First-principles data

| Compound | Space group | Theory | Result |
|---|---|---|---|
| TiCu9 | C2/m | PBEsol | volume of the conventional unit cell 236.1 Å³; number of atoms in the cell 20 |
| cubic potassium antimonide | Fm-3m | PBE+D3(BJ) | volume of the conventional unit cell (16 atoms) 584.3 Å³ |
| AuAsO2 | R-3m | PBEsol | volume of the conventional unit cell (hexagonal axes) 170.0 Å³; number of formula units Z 3 |
| In2AlAsSb2 | Imm2 | SevenNet-0+D3(BJ) (machine-learned potential) | volume of the conventional unit cell 366.3 Å³; number of atoms in the cell 12; volume per atom 30.53 Å³ |
| Ac3AlSe6 | Cmc2_1 | r2SCAN+rVV10 | volume of the conventional unit cell 1269 Å³; number of atoms in the cell 40 |
| nickeline (nickel arsenide) | P6_3/mmc | vdW-DF-C09 | volume of the conventional unit cell (Z = 2) 56.90 Å³; volume per atom 14.22 Å³ |
| Sc3TiSn2N2 | P3m1 | vdW-DF3-opt2 | volume of the conventional unit cell 128.8 Å³; number of atoms in the cell 8 |
| Sr5Ti2N6 | P-1 | HSE06 | volume of the conventional unit cell 453.4 Å³; number of formula units Z 2 |
| Ba2Ag2In3 | C2/m | r²SCAN | volume of the conventional unit cell (Z = 2) 414.4 Å³ |
| Ca2BN2Br | R-3m | r²SCAN | volume of the conventional unit cell (hexagonal axes, 18 atoms) 335.0 Å³; volume per atom 18.61 Å³ |
| InGa5As6 | Cm | GFN1-xTB (tight binding) | volume of the conventional unit cell (24 atoms) 580.1 Å³ |
| pyrochlore calcium pyroantimonate | - | r2SCAN+U | volume of the conventional unit cell (88 atoms) 1107 Å³ |
| spinel tricobalt tetroxide | - | r2SCAN+U | volume of the conventional unit cell (56 atoms) 528.6 Å³ |
| Ti3CuGa2 | Cmmm | r²SCAN | volume of the conventional unit cell 182.5 Å³; number of formula units Z 2 |
| YSc2GaN4 | I4/mmm | PBEsol | volume of the conventional unit cell (16 atoms) 186.8 Å³ |
| La2AuSi | Amm2 | N12 | volume of the conventional unit cell 207.3 Å³; number of formula units Z 2 |